Simulation summary

Formula  Symmetry  Theory  Remark  Result
BaPtO₃  P6₃/mmc  r2SCAN+rVV10  -  cell volume 150.8 Å³; number of formula units Z 2
Ga₂AlBP₄  I4̄2m  PET-MAD-S 1.6 (machine-learned potential)  -  volume of the unit cell (Z = 2) 285.0 Å³; volume per atom 17.81 Å³
AuGaS₂  Ibam  r2SCAN+D3(BJ)  -  volume of the unit cell 343.7 Å³; number of formula units Z 4
Mg₂HgSn  Fm3̄m  r2SCAN  -  unit cell volume (16 atoms) 356.4 Å³; volume per atom 22.27 Å³
LiYS2  P4/mmm  PBEsol  -  unit cell volume (4 atoms) 78.60 Å³
Al₃Mo₂  Fmmm  PBE  -  unit cell volume (Z = 4) 319.4 Å³; volume per atom 15.97 Å³
BaSr₄Ca  Amm2  PBEsol  -  volume of the unit cell 613.0 Å³; number of formula units Z 2; volume per atom 51.08 Å³
Sb₄TeSe₂  R3m  r2SCAN+D4  -  volume of the unit cell (hexagonal axes) 626.2 Å³; number of formula units Z 3
Na₂Rh₂SnO₆  C2/m  r2SCAN  -  volume of the unit cell (Z = 2) 268.8 Å³
BiCl₃  P3̄  PET-OMat-S+D3(BJ) (machine-learned potential)  -  unit cell volume 807.7 Å³; number of formula units Z 6
theta-TaN  -  PET-OMat-S (machine-learned potential)  -  volume of the conventional unit cell 21.92 Å³; number of formula units Z 1; volume per atom 10.96 Å³
YLuPdZnO₆  R3  PBEsol  -  unit cell volume (hexagonal axes) 347.1 Å³; number of formula units Z 3; volume per atom 11.57 Å³
V₄Au₂CN  P3̄m1  N12  -  cell volume V (8 atoms) 96.35 Å³
GeSiO₄  C222₁  MACE-MPA-0 (machine-learned potential)  -  cell volume V (24 atoms) 376.2 Å³; volume per atom 15.67 Å³
FeNi₅Ga₂  I4/mmm  PET-OMat-S (machine-learned potential)  -  volume of the unit cell 185.5 Å³; number of atoms in the cell 16
Mn₂InC₂  Cmmm  PBEsol  not the ground state  volume of the unit cell 111.4 Å³; number of atoms in the cell 10
HfFe₄Pd  F4̄3m  PBEsol  -  cell volume V 308.9 Å³; number of atoms in the cell 24
EuPdZnAl₂  Fmm2  SevenNet-l3i5 (machine-learned potential)  -  unit cell volume 400.9 Å³; number of formula units Z 4
Ni₃Cd₃AlAs  Pmm2  PBEsol  -  conventional cell volume 122.5 Å³; number of formula units Z 1; volume per atom 15.31 Å³
C₆H₉N₃Se₂  P2₁  r2SCAN+D3(BJ)  -  volume of the unit cell (Z = 2) 515.6 Å³
B1 LiH  -  r2SCAN, at 300 K with vibrations  -  unit cell volume (Z = 4) 69.68 Å³
MgCd₄STe₄  I4̄m2  vdW-DF3-opt1  -  unit-cell volume 646.9 Å³; number of formula units Z 2
Ho(SeO3)F  P21/c  r2SCAN  -  volume of the unit cell 317.5 Å³; number of atoms in the cell 24
Heusler Co₂ZrSn  Fm3̄m  r2SCAN  -  volume of the conventional unit cell 245.4 Å³; number of formula units Z 4
NiVF₆  R3̄  PBEsol  not the ground state  unit cell volume (hexagonal axes, Z = 3) 289.1 Å³
K3Ag3As2  I-43m  r2SCAN  -  unit cell volume 878.4 Å³; number of atoms in the cell 32
SrSnS3  P63/mmc  MACE-MPA-0 (machine-learned potential)  -  volume of the unit cell 254.9 Å³; number of formula units Z 2
Cd₄S₂SeTe  Cm  PBEsol  -  conventional cell volume 443.6 Å³; number of formula units Z 2
Sn₂AsS  R3̄m  LDA  -  cell volume (hexagonal axes) 272.9 Å³; number of atoms in the cell 12
Hf₃ZrO₈  Amm2  r2SCAN  -  unit-cell volume 264.6 Å³; number of formula units Z 2
PtTi2  Fm-3m  MACE-MPA-0 (machine-learned potential)  -  unit cell volume 228.2 Å³; number of formula units Z 4; volume per atom 19.01 Å³
BaBiAs₂  C2/m  r2SCAN  -  unit cell volume 501.0 Å³; number of formula units Z 4